Calculated properties

Crystal, Space group, System, Theory, Result
cubic NiIr7, #225, -, vdW-DF2, average DOS within approximately ±0.2 eV of the Fermi level 1.206 states/eV per atom; degree of spin polarisation around EF 0.13 %; maximum site-projected spin moment 0.706 μ_B
Ba3GeN, Pm-3m, on the lattice of Ba3SnN, HSE06, average DOS within approximately ±0.2 eV of the Fermi level 1.302 states/eV per atom